Simulation summary

filled skutterudite ThOs4As12 by HSE06 with spin–orbit coupling -> undoped Seebeck coefficient with scattering by density of states (600 K) 538 μV/K, undoped Seebeck coefficient with scattering by density of states (900 K) 360 μV/K
PtSnS (space group #29) by r²SCAN with spin–orbit coupling (remark: The undoped crystal's own electrons and holes change the coefficient by 10 μV/K or more up to 10¹⁹ per cm³ at 900 K, and the second set's often at heavier doping and lower temperature too. Those values hang on the gap, and on giving electrons and holes the same relaxation time. r2SCAN usually makes a gap too narrow. HSE06 gives these bands a gap of 1.03 eV) -> undoped Seebeck coefficient with scattering by density of states (600 K) -584 μV/K, undoped Seebeck coefficient with scattering by density of states (900 K) -375 μV/K
Be2SnSiAs4 (space group #82) by HSE06 with spin–orbit coupling -> undoped Seebeck coefficient with scattering by density of states (600 K) -100 μV/K, undoped Seebeck coefficient with scattering by density of states (900 K) -107 μV/K
rhodium orthophosphate (space group #74) by r²SCAN with spin–orbit coupling (remark: The undoped crystal's own electrons and holes change the coefficient by 10 μV/K or more up to 10¹⁸ per cm³ at 900 K, and the second set's often at heavier doping and lower temperature too. Those values hang on the gap, and on giving electrons and holes the same relaxation time. r2SCAN usually makes a gap too narrow. HSE06 gives these bands a gap of 3.14 eV) -> undoped Seebeck coefficient with scattering by density of states (900 K) -762 μV/K